- V6PtSi (Pm-3, cubic): r2SCAN calculated band gap with SOC 0.00 eV
- ZrZnSb2 (P4/mmm, tetragonal): HSE06 calculated band gap with SOC 0.00 eV
- Zr5Sn3Sb (P63/mcm): r2SCAN calculated band gap with SOC 0.00 eV
- BaZnBiF (P4/nmm): HSE06 calculated band gap with SOC 0.00 eV
- Pd7Te4 (P21212, orthorhombic): HSE06 calculated band gap with SOC 0.00 eV
- ScW2Fe9 (R-3m, rhombohedral): r2SCAN calculated band gap with SOC 0.00 eV
- YTaIr (Imma): r2SCAN calculated band gap with SOC 0.00 eV
- IrPd2Zn3 (P4/mmm): r2SCAN calculated band gap with SOC 0.00 eV
- Ta5Nb7 (Cmmm, orthorhombic): r2SCAN calculated band gap with SOC 0.00 eV
- Y4Bi4AuInSn6O28 (P1, triclinic): r2SCANh calculated band gap with SOC 2.54 eV, crystal density 7.62 g/cm³, energy relative to competing phases 26 meV per atom
- Pt4Cu3Sb (I4/mmm, tetragonal): HSE06 calculated band gap with SOC 0.00 eV
- Y6SnP2Te3 (C2/m, monoclinic): r2SCAN+rVV10 calculated band gap with SOC 0.00 eV
- Sr3Pd2Sn3 (C2/m, monoclinic): r2SCAN calculated band gap with SOC 0.00 eV
- GaTeSe (75% Se) (P63/mmc, hexagonal), random substitutional alloy: HSE06 calculated band gap with SOC 1.63 eV, calculated minimum direct band gap 1.70 eV, calculated bandgap bowing coefficient b 0.06 eV
- Ag2Te (P212121): HSE06 calculated band gap with SOC 0.00 eV [expt.: Ag2Te (P21/c): band gap 0.06 eV]
- Ca6Si2Sb (Immm): r2SCAN calculated band gap with SOC 0.00 eV
- TiPt5Sb (P4/mmm): r2SCAN calculated band gap with SOC 0.00 eV
- Sc2ZrSnC (P4/mmm): r2SCAN calculated band gap with SOC 0.00 eV
- YZrAu4 (P4/mmm, tetragonal): r2SCAN calculated band gap with SOC 0.00 eV
- NiIr3 (Pmmm, orthorhombic): r2SCAN calculated band gap with SOC 0.00 eV
- Y5BTe4 (I4, tetragonal): r2SCAN+rVV10 calculated band gap with SOC 0.00 eV
- MgTa2Pt9 (P4/mmm, tetragonal): r2SCAN calculated band gap with SOC 0.00 eV
- Ac2CuRuO6 (I4/m, tetragonal): r2SCAN+U calculated band gap with SOC 0.05 eV
- Ca3Pt2As4 (C2/m): r2SCAN calculated band gap with SOC 0.00 eV